Computed values

r2SCAN+rVV10 predicts that P63/mmc Mg(0001) on P4/nmm ZrS(001) has a work of separation of 0.668 J/m², a shortest distance across of 2.68 Å and a contact potential of 0.460 eV.

r2SCAN+rVV10 predicts that cubic TaN(100) covered by tetragonal In(110), coincidence cell 2 has a work of separation of 1.22 J/m², a shortest distance across of 2.91 Å and a contact potential of 0.963 eV.

r2SCAN+rVV10 predicts that cubic Ge(110) covered by orthorhombic ScGe(010) (remark: this method failed a lab check: work of separation) has a work of separation of 1.81 J/m².

r2SCAN+rVV10 predicts that cubic SrTiO$_3$(110) covered by tetragonal CaO$_2$(001) has a work of separation of 1.07 J/m², a shortest distance across of 2.15 Å and an interface dipole of -1.03 eV.

r2SCAN+rVV10 gives tetragonal TeO$_2$(110) covered by tetragonal WSi$_2$(110) (remark: this method failed a lab check: work of separation) a work of separation of 1.24 J/m².

r2SCAN+rVV10 predicts that InSe(0001) (P6$_3$/mmc) covered by hexagonal Re(0001) (remark: this method failed a lab check: work of separation) has a work of separation of 0.941 J/m².

r2SCAN+rVV10 predicts that cubic Ni$_3$Si(100) covered by orthorhombic Ti$_9$Se$_2$(010) has a work of separation of 4.00 J/m², a shortest distance across of 2.34 Å and a contact potential of -1.01 eV.

r2SCAN+rVV10 gives orthorhombic ZnCl$_2$(100) covered by cubic Nb$_3$Ge(111) (remark: this method failed a lab check: work of separation) a work of separation of 1.90 J/m².

r2SCAN+rVV10 gives Pa-3 PtP2(100) on Pm-3m SrTiO3(110), fit 3 a work of separation of 1.13 J/m², a shortest distance across of 1.63 Å and an interface dipole of 1.50 eV.

r2SCAN+rVV10 gives cubic RuGe(100) covered by rhombohedral Ga$_2$O$_3$(10$\bar{1}$1) a work of separation of 1.46 J/m², a shortest distance across of 1.88 Å and an interface dipole of 1.17 eV.

r2SCAN+rVV10 gives orthorhombic CaZrO$_3$(010) covered by hexagonal WN(10$\bar{1}$2) (remark: this method failed a lab check: work of separation) a work of separation of 2.27 J/m².

r2SCAN+rVV10 gives tetragonal KN$_3$(100) covered by rhombohedral RbLuS$_2$(0001) a work of separation of 0.14 J/m², a shortest distance across of 3.11 Å and an interface dipole of -0.21 eV.

r2SCAN+rVV10 predicts that I4/mmm Ba2SnO4(001) on P63/mmc WSe2(0001) has a work of separation of 0.404 J/m², a shortest distance across of 3.46 Å and an interface dipole of -0.464 eV.

r2SCAN+rVV10 gives I-42m Cu2CdGeTe4(001) on F-43m InP(110) a work of separation of 0.562 J/m², a shortest distance across of 2.20 Å and an interface dipole of -0.0238 eV.

r2SCAN+rVV10 gives R-3m PdCoO2(01-12) on P4/mmm Sr2Nb5O9(001) a work of separation of 1.71 J/m², a shortest distance across of 2.04 Å and a contact potential of 2.22 eV.

r2SCAN+rVV10 gives cubic Ta(110) covered by cubic TaC(100) a work of separation of 4.34 J/m², a shortest distance across of 2.15 Å and a contact potential of -1.21 eV.